DFT results

Formula; Space group; Theory; Imaginary part of the interband dielectric function at 0.5 eV; Imaginary part of the interband dielectric function at 0.75 eV; Imaginary part of the interband dielectric function at 1 eV; Imaginary part of the interband dielectric function at 1.25 eV; Imaginary part of the interband dielectric function at 1.5 eV; Imaginary part of the interband dielectric function at 2 eV
Ti₆Ir₇Al₁₆; Fm3̄m; r2SCAN; 68; 30; 25; 20; 24; 27